Simulation summary

At the HSE06 + SOC level, electrons in the conduction band of hexagonal ScGaO3 (scandium gallium oxide) in P6_3cm, #185 shows a thermoelectric power at 600 K and a carrier density of 1e+18 cm⁻³ of -472 uV/K, a thermoelectric power at 600 K and a carrier density of 1e+19 cm⁻³ of -277 uV/K and a thermoelectric power at 600 K and a carrier density of 1e+20 cm⁻³ of -112 uV/K. At the HSE06 + SOC level, p-type conduction in orthorhombic ZnSbF7 in Imma, #74 shows a thermoelectric power at 600 K and a carrier density of 1e+18 cm⁻³ of 692 uV/K, a thermoelectric power at 600 K and a carrier density of 1e+19 cm⁻³ of 494 uV/K, a thermoelectric power at 600 K and a carrier density of 1e+20 cm⁻³ of 299 uV/K and a thermoelectric power at 600 K and a carrier density of 1e+21 cm⁻³ of 121 uV/K. According to HSE06 + SOC, electrons in La2AgCuO2S2 in P-4m2 has a thermoelectric power at 600 K and a carrier density of 1e+18 cm⁻³ of -462 uV/K, a thermoelectric power at 600 K and a carrier density of 1e+19 cm⁻³ of -269 uV/K and a thermoelectric power at 600 K and a carrier density of 1e+20 cm⁻³ of -106 uV/K. At the hybrid DFT (HSE06) level, electrons in the conduction band of hexagonal intermetallic TbAuSn in P6_3mc, #186 shows a thermoelectric power at 600 K and a carrier density of 1e+18 cm⁻³ of -20 uV/K, a thermoelectric power at 600 K and a carrier density of 1e+19 cm⁻³ of -20 uV/K, a thermoelectric power at 600 K and a carrier density of 1e+20 cm⁻³ of -25 uV/K and a thermoelectric power at 600 K and a carrier density of 1e+21 cm⁻³ of -41 uV/K. According to r²SCAN + SOC, holes in BaMg2O3 in Immm has a thermoelectric power at 600 K and a carrier density of 1e+18 cm⁻³ of 680 uV/K, a thermoelectric power at 600 K and a carrier density of 1e+19 cm⁻³ of 483 uV/K, a thermoelectric power at 600 K and a carrier density of 1e+20 cm⁻³ of 298 uV/K and a thermoelectric power at 600 K and a carrier density of 1e+21 cm⁻³ of 178 uV/K. According to r²SCAN + SOC, electrons in the conduction band of triclinic C14H28N2O12Zn in P-1, #2 (remark: The electrons are so heavy that they may hop rather than move in bands, which the calculation assumes) has a thermoelectric power at 600 K and a carrier density of 1e+18 cm⁻³ of -707 uV/K, a thermoelectric power at 600 K and a carrier density of 1e+19 cm⁻³ of -508 uV/K, a thermoelectric power at 600 K and a carrier density of 1e+20 cm⁻³ of -308 uV/K and a thermoelectric power at 600 K and a carrier density of 1e+21 cm⁻³ of -90 uV/K. According to HSE06 + SOC, electrons in the conduction band of orthorhombic tungsten dioxydichloride in Pmc2_1, #26 has a thermoelectric power at 600 K and a carrier density of 1e+18 cm⁻³ of -589 uV/K, a thermoelectric power at 600 K and a carrier density of 1e+19 cm⁻³ of -391 uV/K, a thermoelectric power at 600 K and a carrier density of 1e+20 cm⁻³ of -194 uV/K and a thermoelectric power at 600 K and a carrier density of 1e+21 cm⁻³ of -47 uV/K. At the r²SCAN + SOC level, p-type conduction in orthorhombic Ca2PN3 in Cmce, #64 shows a thermoelectric power at 600 K and a carrier density of 1e+18 cm⁻³ of 665 uV/K, a thermoelectric power at 600 K and a carrier density of 1e+19 cm⁻³ of 466 uV/K, a thermoelectric power at 600 K and a carrier density of 1e+20 cm⁻³ of 270 uV/K and a thermoelectric power at 600 K and a carrier density of 1e+21 cm⁻³ of 92 uV/K. At the r²SCAN + SOC level, p-type conduction in triclinic Pb2AuI7 (lead gold iodide) in P-1, #2 (remark: The undoped crystal's own electrons and holes change the coefficient by 10 μV/K or more up to 10¹⁸ per cm³ at 600 K and up to 10¹⁹ at 900 K, and the second set's often at heavier doping and lower temperature too. Those values, of which some even have their sign reversed, hang on the gap, and on giving electrons and holes the same relaxation time. r2SCAN usually makes a gap too narrow. HSE06 gives these bands a gap of 1.29 eV) shows a thermoelectric power at 600 K and a carrier density of 1e+18 cm⁻³ of 687 uV/K, a thermoelectric power at 600 K and a carrier density of 1e+19 cm⁻³ of 529 uV/K, a thermoelectric power at 600 K and a carrier density of 1e+20 cm⁻³ of 334 uV/K and a thermoelectric power at 600 K and a carrier density of 1e+21 cm⁻³ of 151 uV/K. According to r²SCAN + SOC, p-type conduction in rhombohedral KBiSe2 (potassium bismuth selenide) in R-3m, #166 (remark: The undoped crystal's own electrons and holes change the coefficient by 10 μV/K or more up to 10¹⁹ per cm³ at 900 K, and the second set's often at heavier doping and lower temperature too. Those values, of which some even have their sign reversed, hang on the gap, and on giving electrons and holes the same relaxation time. r2SCAN usually makes a gap too narrow. HSE06 gives these bands a gap of 1.17 eV) has a thermoelectric power at 600 K and a carrier density of 1e+18 cm⁻³ of 812 uV/K, a thermoelectric power at 600 K and a carrier density of 1e+19 cm⁻³ of 616 uV/K, a thermoelectric power at 600 K and a carrier density of 1e+20 cm⁻³ of 418 uV/K and a thermoelectric power at 600 K and a carrier density of 1e+21 cm⁻³ of 219 uV/K. According to r²SCAN + SOC, p-type conduction in rhombohedral Al3O3N in R-3m, #166 has a thermoelectric power at 600 K and a carrier density of 1e+18 cm⁻³ of 817 uV/K, a thermoelectric power at 600 K and a carrier density of 1e+19 cm⁻³ of 619 uV/K, a thermoelectric power at 600 K and a carrier density of 1e+20 cm⁻³ of 421 uV/K and a thermoelectric power at 600 K and a carrier density of 1e+21 cm⁻³ of 233 uV/K. At the HSE06 + SOC level, holes in Ge3As2P in C2/m shows a thermoelectric power at 600 K and a carrier density of 1e+18 cm⁻³ of 546 uV/K, a thermoelectric power at 600 K and a carrier density of 1e+19 cm⁻³ of 349 uV/K and a thermoelectric power at 600 K and a carrier density of 1e+20 cm⁻³ of 162 uV/K. At the HSE06 + SOC level, electrons in the conduction band of triclinic CaB4O6F2 in P-1, #2 shows a thermoelectric power at 600 K and a carrier density of 1e+18 cm⁻³ of -530 uV/K, a thermoelectric power at 600 K and a carrier density of 1e+19 cm⁻³ of -334 uV/K and a thermoelectric power at 600 K and a carrier density of 1e+20 cm⁻³ of -152 uV/K. At the HSE06 + SOC level, electrons in the conduction band of monoclinic BaAgBiTe3 (barium silver bismuth telluride) in P2_1/m, #11 shows a thermoelectric power at 600 K and a carrier density of 1e+18 cm⁻³ of -428 uV/K, a thermoelectric power at 600 K and a carrier density of 1e+19 cm⁻³ of -298 uV/K and a thermoelectric power at 600 K and a carrier density of 1e+20 cm⁻³ of -112 uV/K. At the r²SCAN + SOC level, electrons in CdC2O4 in P21/c shows a thermoelectric power at 600 K and a carrier density of 1e+18 cm⁻³ of -821 uV/K, a thermoelectric power at 600 K and a carrier density of 1e+19 cm⁻³ of -622 uV/K, a thermoelectric power at 600 K and a carrier density of 1e+20 cm⁻³ of -424 uV/K and a thermoelectric power at 600 K and a carrier density of 1e+21 cm⁻³ of -229 uV/K. At the r²SCAN + SOC level, electrons in the conduction band of trigonal BiB2O4F in P3_2, #145 shows a thermoelectric power at 600 K and a carrier density of 1e+18 cm⁻³ of -747 uV/K, a thermoelectric power at 600 K and a carrier density of 1e+19 cm⁻³ of -548 uV/K, a thermoelectric power at 600 K and a carrier density of 1e+20 cm⁻³ of -350 uV/K and a thermoelectric power at 600 K and a carrier density of 1e+21 cm⁻³ of -152 uV/K. At the HSE06 + SOC level, p-type conduction in monoclinic La2CrO6 (lanthanum chromium oxide) in C2/c, #15 shows a thermoelectric power at 600 K and a carrier density of 1e+18 cm⁻³ of 825 uV/K, a thermoelectric power at 600 K and a carrier density of 1e+19 cm⁻³ of 627 uV/K, a thermoelectric power at 600 K and a carrier density of 1e+20 cm⁻³ of 428 uV/K and a thermoelectric power at 600 K and a carrier density of 1e+21 cm⁻³ of 229 uV/K. According to HSE06 + SOC, p-type conduction in tetragonal Ta3Ru5B2 (tantalum ruthenium boride) in P4/mbm, #127 has a thermoelectric power at 600 K and a carrier density of 1e+18 cm⁻³ of -9 uV/K, a thermoelectric power at 600 K and a carrier density of 1e+19 cm⁻³ of -9 uV/K, a thermoelectric power at 600 K and a carrier density of 1e+20 cm⁻³ of -10 uV/K and a thermoelectric power at 600 K and a carrier density of 1e+21 cm⁻³ of -9 uV/K. At the HSE06 + SOC level, electrons in the conduction band of tetragonal Ga4GeSb2Se in I-42m, #121 shows a thermoelectric power at 600 K and a carrier density of 1e+18 cm⁻³ of -409 uV/K, a thermoelectric power at 600 K and a carrier density of 1e+19 cm⁻³ of -226 uV/K and a thermoelectric power at 600 K and a carrier density of 1e+20 cm⁻³ of -89 uV/K. At the HSE06 + SOC level, p-type conduction in orthorhombic BaCu2SiS4 in I222, #23 shows a thermoelectric power at 600 K and a carrier density of 1e+18 cm⁻³ of 517 uV/K, a thermoelectric power at 600 K and a carrier density of 1e+19 cm⁻³ of 321 uV/K, a thermoelectric power at 600 K and a carrier density of 1e+20 cm⁻³ of 143 uV/K and a thermoelectric power at 600 K and a carrier density of 1e+21 cm⁻³ of 39 uV/K. At the r²SCAN + SOC level, p-type conduction in trigonal potassium pentavanadate in P31m, #157 shows a thermoelectric power at 600 K and a carrier density of 1e+18 cm⁻³ of 819 uV/K, a thermoelectric power at 600 K and a carrier density of 1e+19 cm⁻³ of 620 uV/K, a thermoelectric power at 600 K and a carrier density of 1e+20 cm⁻³ of 422 uV/K and a thermoelectric power at 600 K and a carrier density of 1e+21 cm⁻³ of 223 uV/K. At the HSE06 + SOC level, p-type conduction in rhombohedral Ba2RhTeO6 in R-3m, #166 shows a thermoelectric power at 600 K and a carrier density of 1e+18 cm⁻³ of 519 uV/K, a thermoelectric power at 600 K and a carrier density of 1e+19 cm⁻³ of 322 uV/K, a thermoelectric power at 600 K and a carrier density of 1e+20 cm⁻³ of 132 uV/K and a thermoelectric power at 600 K and a carrier density of 1e+21 cm⁻³ of 63 uV/K. At the HSE06 + SOC level, p-type conduction in tetragonal niobium tetratelluride in P4/mcc, #124 shows a thermoelectric power at 600 K and a carrier density of 1e+18 cm⁻³ of -11 uV/K, a thermoelectric power at 600 K and a carrier density of 1e+19 cm⁻³ of -12 uV/K, a thermoelectric power at 600 K and a carrier density of 1e+20 cm⁻³ of -12 uV/K and a thermoelectric power at 600 K and a carrier density of 1e+21 cm⁻³ of -15 uV/K. At the HSE06 + SOC level, holes in Ba4O3F2 in C2/m (remark: The holes are so heavy that they may hop rather than move in bands, which the calculation assumes) shows a thermoelectric power at 600 K and a carrier density of 1e+18 cm⁻³ of 762 uV/K, a thermoelectric power at 600 K and a carrier density of 1e+19 cm⁻³ of 563 uV/K, a thermoelectric power at 600 K and a carrier density of 1e+20 cm⁻³ of 364 uV/K and a thermoelectric power at 600 K and a carrier density of 1e+21 cm⁻³ of 162 uV/K.